When lead diselenide (PbSe2) in I4/mcm, No. 140 is calculated with DFT (LDA), the lowest optical phonon at the zone centre (negative if imaginary) is -50.16 cm⁻¹.
When Al2CF2 in P-3m1, No. 164 is calculated with DFT (LDA), the lowest optical phonon at the zone centre (negative if imaginary) is 126.1 cm⁻¹.
When LiN9Na2 in C2/m, No. 12 is calculated with PBEsol+D3(BJ)-ATM, the lowest optical phonon at the zone centre (negative if imaginary) is 87.13 cm⁻¹, the mean electronic relative permittivity is 2.589 and the long-wavelength refractive index (mean over directions) is 1.609.
When AgB4Ba2Ir2Rh in C222, No. 21 is calculated with PET-OMat-S (machine-learned potential), the lowest optical phonon at the zone centre (negative if imaginary) is 57.40 cm⁻¹.